First-principles data

Y2(CN2)3 (yttrium carbodiimide) (C2/m, No. 12), S substitutional on N (S_{N}), 4i Wyckoff site with reduced coordinates (0.01, 0, 0.24) by r²SCAN with HSE06 band edges => no-phonon line energy for hole trapping by the defect in charge state -1 2.03 eV, classical hole capture barrier from the configuration coordinate diagram (initial charge -1) 0.12 eV
soddyite (U2SiO8·2H2O) by DFT-r2SCAN => root-mean-square displacement of uranium atoms along a at 298 K 0.094 Å, b-axis RMS displacement of U at 298 K 0.084 Å, U c-axis RMS displacement at 298 K 0.079 Å, root-mean-square displacement of hydrogen atoms along a at 298 K 0.259 Å, b-axis RMS displacement of H at 298 K 0.228 Å, H c-axis RMS displacement at 298 K 0.193 Å
LiAlS3O6Cl4 (Pnma, No. 62) by r²SCAN+rVV10 => linear pressure coefficient of Eg 140 meV/GPa, theoretical volumetric deformation potential of the energy gap -1.75 eV, theoretical derivative of the smallest direct gap with respect to ln V -1.67 eV, bulk modulus (K) 12.5 GPa
C (carbon) (R-3m, No. 166) by HSE06 with spin–orbit coupling => ni(300 K) 2.8e+19 cm⁻³, ni(600 K) 4.6e+19 cm⁻³, ni(900 K) 6.7e+19 cm⁻³
NdIrSi(100) (P2_13, No. 198), Ir termination above Nd by DFT-r2SCAN => specific surface energy 1.79 J m⁻²
Mo-Ni-W glass (27 at.% Ni and 27 at.% W, balance Mo) by DFT-r2SCAN (remark: a learned potential made the glass; this method failed its lab check) => thermal conductivity at 600 K 12.8 W/m·K
GeO2 (germania), (001)-oriented film, ~10 Å thick, outermost O replaced by S by DFT-HSE06 => theoretical minimum direct band gap 3.501 eV
GaAlB2N4 (Pm, No. 6), under biaxial strain of -1.5% in the (010) plane by DFT (LDA) => energy relative to the unstrained structure 8.324 meV atom⁻¹, mean in-plane stress (negative in compression) -10.96 GPa
MgRhP (Pnma, No. 62) by DFT-r2SCAN => spectral extent of optical hyperbolicity 0.00 eV, mean imaginary dielectric constant ε₂ due to interband transitions at wavelengths of 800 to 2500 nm 26
Rb3InO3 (C2/m, No. 12) by DFT-r2SCAN => average Bader volume per Rb atom 26.6 Å3, average Bader volume per In atom 16.3 Å3, average Bader volume per O atom 19.6 Å3
RbKBe2Cl6 (C2/c) by r²SCAN+rVV10 shifted to the HSE06 gap => optical absorption edge at 1 μm⁻¹ (direct transitions only) 7.20 eV, theoretical offset of the absorption onset above the band gap 0.40 eV, optical absorption edge at 10 μm⁻¹ (direct transitions only) 7.76 eV, coefficient of direct absorption for 589 nm light 0.00 per μm, photovoltaic efficiency limit of a 0.5 μm film from direct optical transitions 0.0 %
Cu2HgSiTe3S (Cm, No. 8), T = 300 K by r²SCAN+rVV10 => median phonon MFP for thermal transport 22 nm, median group speed of heat-conducting phonon modes 1.6 km/s, κ-weighted median phonon relaxation time 14 ps
Cu3AsSe2S2 (C2), (001) surface, ending in half a plane of Cu over Se by DFT-r2SCAN => specific surface energy 0.38 J m⁻²
Na2PbPaCl8 (P2/m, No. 10) by r²SCAN+rVV10 shifted to the HSE06 gap => zero-frequency electronic refractive index 1.72, ε∞ 2.95, n(589 nm) 1.74, long-wavelength birefringence 0.072, optical birefringence at 589 nm 0.079, constringence 40
AgMnIO6 (P312, No. 149) by DFT-r2SCAN => m* of holes parallel to the (001) plane 2.0 mₑ, hole effective mass along the c axis 0.97 mₑ
Rb5InPb8 (R-3m, No. 166) by DFT-r2SCAN => electronic band gap at the r2SCAN level without SOC 0.30 eV